Calculated properties

With r²SCAN, we obtain for InSe6Tb3 (space group Pnnm) a unit cell volume (Z = 4) of 980.4 Å³. Calculations on OsSi2Zr2 (space group C2/m) with HSE06 yield a volume of the unit cell (Z = 4) of 337.9 Å³.